Calculated properties

- GaNb3O9 (Pmc21), element: O: r2SCAN, initial state alone average oxygen 1s XPS binding energy (initial-state estimate) 526.63 eV, site-to-site spread (max − min) of O 1s binding energies in the initial-state approximation 0.72 eV